Computed values

At the r2SCAN level, Ca3MgPd3 (Cmcm) shows an energy above the convex hull of 0.0 meV atom⁻¹, an atomization energy per atom of 3.56 eV atom⁻¹, a density of states at the Fermi level of 0.36 per eV per atom, a band value of the electronic specific heat coefficient of 6.02 mJ/(mol K²) and a crystallographic density D_x of 4.79 g/cc.
At the r2SCAN level, Al2CrS4 (I-4) shows a constant-volume heat capacity at 50 K of 32.9 J/(mol K), a constant-volume heat capacity at 100 K of 75.6 J/(mol K), a constant-volume heat capacity at 200 K of 127.4 J/(mol K), a constant-volume heat capacity at 298 K of 149.1 J/(mol K), a constant-volume heat capacity at 600 K of 167.3 J/(mol K) and a constant-volume heat capacity at 1000 K of 172.2 J/(mol K).
According to r2SCAN, harmonic, ordered In0.75Al1.25O3 (Ia-3d) has an upper edge divided by lower edge of the lowest-frequency gap in the r2SCAN phonon spectrum (set to 1 without a gap) of 1.09, a r2SCAN zero-point vibrational energy of 79.3 meV atom⁻¹ and a phonon entropy at 298 K calculated with r2SCAN of 79.0 J/(mol K).
At the r2SCAN level, BaRhIn (P2_13) shows an energy above the convex hull of 33 meV atom⁻¹, an atomization energy per atom of 3.77 eV atom⁻¹, a density of states at the Fermi level of 0.54 per eV per atom, a band value of the electronic specific heat coefficient of 3.84 mJ/(mol K²) and a crystallographic density D_x of 6.56 g/cc.
According to r2SCAN, Ti2Nb3Al4 (C2/m) has an energy above the convex hull of 39 meV atom⁻¹, an atomization energy per atom of 5.15 eV atom⁻¹, a density of states at the Fermi level of 0.52 per eV per atom, a band value of the electronic specific heat coefficient of 11.07 mJ/(mol K²) and a crystallographic density D_x of 5.36 g/cc.
According to r2SCAN+U+rVV10, VF3·3H2O (R3m) has a constant-volume heat capacity at 50 K of 31 J/(mol K), a constant-volume heat capacity at 100 K of 73 J/(mol K), a constant-volume heat capacity at 200 K of 135 J/(mol K), a constant-volume heat capacity at 298 K of 174 J/(mol K), a constant-volume heat capacity at 600 K of 233 J/(mol K) and a constant-volume heat capacity at 1000 K of 265 J/(mol K).
According to PBEsol+DMFT, Sc3CoAg2 (P4/mmm) (ε_biax = +0.75% in the (001) plane) has an electronic specific heat coefficient of 14.712 mJ/(mol K²).
At the PBEsol+DMFT level, ZnNi5 (R32) shows an electronic specific heat coefficient of 82.26 mJ/(mol K²).
According to r2SCAN, Mo2SiP (Imm2) has an energy above the convex hull of 100 meV atom⁻¹, an atomization energy per atom of 5.30 eV atom⁻¹, a density of states at the Fermi level of 0.51 per eV per atom, a band value of the electronic specific heat coefficient of 4.76 mJ/(mol K²) and a crystallographic density D_x of 7.09 g/cc.
At the r2SCAN level, Chevrel-phase YMo6S8 (R-3) shows an energy above the convex hull of 0.0 meV atom⁻¹, an atomization energy per atom of 5.17 eV atom⁻¹, a density of states at the Fermi level of 0.37 per eV per atom, a band value of the electronic specific heat coefficient of 13.2 mJ/(mol K²) and a crystallographic density D_x of 5.60 g/cc.
According to PBEsol+DMFT, a (10-11)-oriented surface of Co2NiCu2 (R-3m) (thickness t = 4.3 Å) has an electronic specific heat coefficient of 111.65 mJ/(mol K²).
According to r2SCAN, NiPd6Cu2 (Fmmm) has an energy above the convex hull of 2 meV atom⁻¹, an atomization energy per atom of 4.18 eV atom⁻¹, a density of states at the Fermi level of 0.62 per eV per atom, a band value of the electronic specific heat coefficient of 13.05 mJ/(mol K²) and a crystallographic density D_x of 11.02 g/cc.
At the r2SCAN level, Fe3Sn2Ge (P6/mmm) shows an energy above the convex hull of 117 meV atom⁻¹, an atomization energy per atom of 4.00 eV atom⁻¹, a density of states at the Fermi level of 0.45 per eV per atom, a band value of the electronic specific heat coefficient of 6.30 mJ/(mol K²), a crystallographic density D_x of 7.63 g/cc and an E_form (SOC) of 0.067 eV atom⁻¹.
According to PBEsol+DMFT, Hf2PdTe6 (R-3) has an electronic specific heat coefficient of 7.875 mJ/(mol K²).
According to r2SCAN+rVV10, sulvanite Cu3NbTe4 (P-43m) has an entropy of lattice vibrations at 50 K of 45.6 J/(mol K), an entropy of lattice vibrations at 100 K of 122.4 J/(mol K), an entropy of lattice vibrations at 200 K of 236.8 J/(mol K), an entropy of lattice vibrations at 298 K of 311.2 J/(mol K), an entropy of lattice vibrations at 600 K of 447.2 J/(mol K) and an entropy of lattice vibrations at 1000 K of 548.0 J/(mol K).
At the r2SCAN level, ZrNb5Ru6 (P2/m) shows an energy above the convex hull of 47 meV atom⁻¹, an atomization energy per atom of 6.63 eV atom⁻¹, a density of states at the Fermi level of 0.58 per eV per atom, a band value of the electronic specific heat coefficient of 16.4 mJ/(mol K²) and a crystallographic density D_x of 10.04 g/cc.
According to r2SCAN, Ti2CrIr2AuAl2 (P-4m2) has an energy above the convex hull of 74 meV atom⁻¹, an atomization energy per atom of 5.41 eV atom⁻¹, a density of states at the Fermi level of 0.47 per eV per atom, a band value of the electronic specific heat coefficient of 8.80 mJ/(mol K²), a crystallographic density D_x of 11.19 g/cc and an E_form (SOC) of -0.697 eV atom⁻¹.
At the PBEsol+DMFT level, Ag3PdAu2Sn8 (Pm) shows an electronic specific heat coefficient of 12.64 mJ/(mol K²).
According to PBEsol+DMFT, Rh3PtCu4 (P2/m) has an electronic specific heat coefficient of 18.696 mJ/(mol K²).
At the r2SCAN level, YAsO (Imm2) shows an energy above the convex hull of 8 meV atom⁻¹, an atomization energy per atom of 5.82 eV atom⁻¹, a density of states at the Fermi level of 0.12 per eV per atom, a band value of the electronic specific heat coefficient of 0.87 mJ/(mol K²) and a crystallographic density D_x of 5.40 g/cc.
According to PBEsol+DMFT, W2Nb (Cmcm) has an electronic specific heat coefficient of 2.985 mJ/(mol K²).
According to PBEsol+DMFT, Sc2NiGa (P4/mmm) has an electronic specific heat coefficient of 6.712 mJ/(mol K²).
At the PBEsol+DMFT level, Cu2Pd8Pt (C2/m) shows an electronic specific heat coefficient of 40.15 mJ/(mol K²).
According to r2SCAN, TiW8 (I4/mmm) has an energy above the convex hull of 0.0 meV atom⁻¹, an atomization energy per atom of 7.66 eV atom⁻¹, a density of states at the Fermi level of 0.31 per eV per atom, a band value of the electronic specific heat coefficient of 6.48 mJ/(mol K²), a crystallographic density D_x of 17.67 g/cc and an E_form (SOC) of -0.050 eV atom⁻¹.